First-principles data

compound & symmetry & method & result \\
\hline
CuNi2PtSc4 & No. 166 & DFT (r2SCAN) & Bader partial charge averaged over Sc sites 1.54 e; Bader partial charge averaged over Ni sites -1.33 e; Bader partial charge averaged over Pt sites -2.18 e; Bader partial charge averaged over Cu sites -1.34 e \\
Ag3Ba2In & No. 8 & DFT (r2SCAN) & Bader partial charge averaged over Ba sites 1.19 e; Bader partial charge averaged over Ag sites -0.66 e; Bader partial charge averaged over In sites -0.41 e \\
Cu3MgCo4O12 & Im-3 & r2SCAN+U & Bader partial charge averaged over Cu sites 1.31 e; Bader partial charge averaged over Mg sites 1.80 e; Bader partial charge averaged over Co sites 1.59 e; Bader partial charge averaged over O sites -1.01 e \\
Ir6ZnZr5 & No. 71 & DFT (r2SCAN) & Bader partial charge averaged over Zr sites 1.73 e; Bader partial charge averaged over Ir sites -1.50 e; Bader partial charge averaged over Zn sites 0.38 e \\
Au5NbZr6 & No. 65 & DFT (r2SCAN) & Bader partial charge averaged over Zr sites 1.44 e; Bader partial charge averaged over Nb sites -0.47 e; Bader partial charge averaged over Au sites -1.64 e \\
Ca2GaInO5 & No. 36 & DFT (r2SCAN) & Bader partial charge averaged over Ca sites 1.58 e; Bader partial charge averaged over In sites 1.90 e; Bader partial charge averaged over Ga sites 1.89 e; Bader partial charge averaged over O sites -1.39 e \\
Rh3In4 & R-3m & DFT (r2SCAN) & Bader partial charge averaged over Rh sites -0.78 e; Bader partial charge averaged over In sites 0.58 e \\
AgGeSeTe & No. 99 & r2SCAN+rVV10 & Bader partial charge averaged over Ag sites 0.35 e; Bader partial charge averaged over Ge sites 0.49 e; Bader partial charge averaged over Te sites -0.24 e; Bader partial charge averaged over Se sites -0.60 e \\
Ca3Sc3Te8Y & No. 166 & r2SCAN+rVV10 & Bader partial charge averaged over Ca sites 1.43 e; Bader partial charge averaged over Y sites 1.81 e; Bader partial charge averaged over Sc sites 1.63 e; Bader partial charge averaged over Te sites -1.37 e \\
TaWIr2 & Pmmm & DFT (r2SCAN) & Bader partial charge averaged over Ta sites 1.35 e; Bader partial charge averaged over W sites 0.82 e; Bader partial charge averaged over Ir sites -1.09 e \\
Ca5Sn3 & No. 140 & DFT (r2SCAN) & Bader partial charge averaged over Ca sites 1.32 e; Bader partial charge averaged over Sn sites -2.20 e \\
Zr2ZnGa2 & Fdd2 & DFT (r2SCAN) & Bader partial charge averaged over Zr sites 1.30 e; Bader partial charge averaged over Zn sites -0.62 e; Bader partial charge averaged over Ga sites -0.99 e \\
MoN2OSr & No. 1 & DFT (r2SCAN) & Bader partial charge averaged over Sr sites 1.59 e; Bader partial charge averaged over Mo sites 2.39 e; Bader partial charge averaged over O sites -1.28 e; Bader partial charge averaged over N sites -1.35 e \\
CaCr2S4 & No. 74 & DFT (r2SCAN) & Bader partial charge averaged over Ca sites 1.49 e; Bader partial charge averaged over Cr sites 1.41 e; Bader partial charge averaged over S sites -1.08 e \\
KNaPb2Br6 & R3 & r2SCAN+rVV10 & Bader partial charge averaged over K sites 0.84 e; Bader partial charge averaged over Na sites 0.88 e; Bader partial charge averaged over Pb sites 1.21 e; Bader partial charge averaged over Br sites -0.69 e \\
AlCa2Pd2 & No. 71 & DFT (r2SCAN) & Bader partial charge averaged over Ca sites 1.36 e; Bader partial charge averaged over Pd sites -1.83 e; Bader partial charge averaged over Al sites 0.94 e \\
C10H13NO & P1 & r2SCAN+rVV10 & Bader partial charge averaged over C sites 0.13 e; Bader partial charge averaged over H sites 0.10 e; Bader partial charge averaged over O sites -1.27 e; Bader partial charge averaged over N sites -1.35 e \\
Sr3Ga4Al7 & C2/m & DFT (r2SCAN) & Bader partial charge averaged over Sr sites 1.26 e; Bader partial charge averaged over Ga sites -1.55 e; Bader partial charge averaged over Al sites 0.34 e \\
F6K2NiTl & No. 148 & r2SCAN+U & Bader partial charge averaged over K sites 0.90 e; Bader partial charge averaged over Tl sites 1.39 e; Bader partial charge averaged over Ni sites 1.49 e; Bader partial charge averaged over F sites -0.78 e \\
Cs2AgPdBr5 & P4/mmm & r2SCAN+rVV10 & Bader partial charge averaged over Cs sites 0.85 e; Bader partial charge averaged over Ag sites 0.56 e; Bader partial charge averaged over Pd sites 0.41 e; Bader partial charge averaged over Br sites -0.53 e \\
Heusler GeLiPd2 & No. 225 & DFT (r2SCAN) & Bader partial charge averaged over Li sites 0.85 e; Bader partial charge averaged over Pd sites -0.54 e; Bader partial charge averaged over Ge sites 0.22 e \\
Au9Mg2Zn & No. 123 & DFT (r2SCAN) & Bader partial charge averaged over Mg sites 1.65 e; Bader partial charge averaged over Au sites -0.44 e; Bader partial charge averaged over Zn sites 0.68 e \\
Ba2PdPt4Sb3 & P-4m2 & DFT (r2SCAN) & Bader partial charge averaged over Ba sites 1.32 e; Bader partial charge averaged over Pd sites -0.20 e; Bader partial charge averaged over Pt sites -0.88 e; Bader partial charge averaged over Sb sites 0.36 e \\
Hf3TiAl8 & R3m & DFT (r2SCAN) & Bader partial charge averaged over Hf sites 0.85 e; Bader partial charge averaged over Ti sites 0.93 e; Bader partial charge averaged over Al sites -0.44 e \\
BiHo2Li3Se6 & No. 12 & DFT (r2SCAN) & Bader partial charge averaged over Li sites 0.91 e; Bader partial charge averaged over Ho sites 1.89 e; Bader partial charge averaged over Bi sites 1.20 e; Bader partial charge averaged over Se sites -1.29 e \\
Tl2MgNp3O12 & P-1 & r2SCAN+U & Bader partial charge averaged over Tl sites 0.85 e; Bader partial charge averaged over Mg sites 1.78 e; Bader partial charge averaged over Np sites 2.95 e; Bader partial charge averaged over O sites -1.03 e \\
RuScSn4 & No. 140 & DFT (r2SCAN) & Bader partial charge averaged over Sc sites 1.47 e; Bader partial charge averaged over Ru sites -0.93 e; Bader partial charge averaged over Sn sites -0.13 e \\
AsSe2Zr2 & No. 166 & r2SCAN+rVV10 & Bader partial charge averaged over Zr sites 1.84 e; Bader partial charge averaged over As sites -1.69 e; Bader partial charge averaged over Se sites -1.00 e \\
Ag3As2O8 & No. 14 & DFT (r2SCAN) & Bader partial charge averaged over Ag sites 1.09 e; Bader partial charge averaged over As sites 2.77 e; Bader partial charge averaged over O sites -1.10 e \\
L12 AlHf3 & - & DFT (r2SCAN) & Bader partial charge averaged over Hf sites 0.31 e; Bader partial charge averaged over Al sites -0.93 e \\
Hf5P6 & No. 12 & DFT (r2SCAN) & Bader partial charge averaged over Hf sites 1.88 e; Bader partial charge averaged over P sites -1.57 e \\
B6HfTi2 & No. 191 & DFT (r2SCAN) & Bader partial charge averaged over Hf sites 1.69 e; Bader partial charge averaged over Ti sites 1.53 e; Bader partial charge averaged over B sites -0.79 e \\